Computed values

formula & symmetry & method & result \\
\hline
tetragonal intermetallic Zr$_{5}$NbZn$_{4}$ & No. 123 & r2SCAN & mean interband ε″ (800–2500 nm) 35 \\
monoclinic CmSbO$_{4}$ & No. 14 & r2SCAN & calculated minimum direct band gap 1.88 eV \\